DFT results

Formula  Space group  Functional  Result
orthorhombic silicon phosphide  Cmc2$_{1}$  r2SCAN+rVV10  unit cell volume (48 atoms) 997.4 Å³
Rb4GaI5  I4  DFT (r2SCAN)  unit cell volume (Z = 2) 965.1 Å³; volume per atom 48.26 Å³